Computed values

tetragonal MnCuZn₆ (P4/mmm); r²SCAN; cell volume (8 atoms): 108.1 Å³
monoclinic CsRbCdMg₂O₄ (Cm); PBEsol; cell volume (18 atoms): 301.0 Å³